Calculated properties

crystal  space group  system  functional  volume change on inserting one S atom [Å³]  net cell magnetic moment change ΔM for one added S atom [μB]
CaCu<sub>6</sub>O<sub>8</sub>  No. 225  S<sub>i</sub>  r²SCAN  63.1  2.12